DFT results

Within DFT-PBE, Ba2Cl6V (space group Fm-3m, No. 225) is found to have a cell volume of 929.9 Å³, a number of formula units Z of 4 and a volume per atom of 25.83 Å³.

Within MS2, Rb2PtH4 (space group I4/mmm) is found to have a cell volume of 292.4 Å³, a number of formula units Z of 2 and a volume per atom of 20.88 Å³.

Within DFT-r2SCAN, Ti5Re4Zn (space group R-3m) is found to have a cell volume (hexagonal axes, Z = 3) of 450.3 Å³ and a volume per atom of 15.01 Å³.

Within r2SCAN+rVV10, Bi16Te23 (space group P-3m1, No. 164) is found to have a cell volume of 1361 Å³ and a number of atoms in the cell of 39.

GeVS2 (space group P63/mmc) was studied in DFT-r2SCAN, where its cell volume equals 140.0 Å³ and its number of atoms in the cell equals 8.

Within DFT-HSE06, ordered Cd0.25Hg0.25Zn0.5Se (space group Pm, No. 6) is found to have a cell volume of 208.0 Å³ and a number of atoms in the cell of 8.

Within DFT (LDA), SeSi (space group P-1, No. 2) is found to have a cell volume of 99.00 Å³ and a number of formula units Z of 2.

CaIrPtAl2 (space group P4/nmm) was studied in DFT-r2SCAN, where its cell volume equals 183.9 Å³, its number of formula units Z equals 2 and its volume per atom equals 18.39 Å³.

Within DFT (LDA), C3NbTa2W3 (space group P3m1, No. 156) is found to have a cell volume (Z = 1) of 114.2 Å³.

Within r2SCAN+rVV10, CsGaPb2 (space group P4/mmm, No. 123) is found to have a cell volume of 343.8 Å³ and a number of formula units Z of 2.

B4NP2Sb (space group Pm, No. 6) was studied in DFT-r2SCAN, where its cell volume (Z = 1) equals 93.78 Å³ and its volume per atom equals 11.72 Å³.

F6InKNaRb (space group F-43m, No. 216) was studied in N12-SX, where its cell volume (Z = 4) equals 646.1 Å³.

Within DFT-r2SCAN, RuH (space group Fm-3m) is found to have a cell volume (Z = 4) of 62.56 Å³.

Within DFT-r2SCAN, AmFr3O8P2 (space group P-3m1, No. 164) is found to have a cell volume (Z = 1) of 267.0 Å³ and a volume per atom of 19.07 Å³.

Within DFT-r2SCAN, LaZnGa3 (space group I-4m2) is found to have a cell volume of 198.1 Å³ and a number of formula units Z of 2.

CdSe3TeZn3 (space group P3m1, No. 156) was studied in DFT-PBEsol, where its cell volume equals 200.3 Å³ and its number of formula units Z equals 1.